Task: estimate the DFT (r2SCAN) result for rhombohedral ZrPb₄Sb₃O₁₃ (space group R3m).
Answer: mean Bader atomic volume of lead 22.4 Å³, mean Bader atomic volume of zirconium 10.1 Å³, mean Bader atomic volume of antimony 9.2 Å³ and mean Bader atomic volume of oxygen 13.6 Å³

Task: estimate the r2SCAN+rVV10 with HSE06 band edges result for a film of cubic GaN(110) on orthorhombic BeSiN₂(010).
Answer: ΔEv (GaN relative to BeSiN₂) 0.964 eV and ΔEc (GaN relative to BeSiN₂) -2.53 eV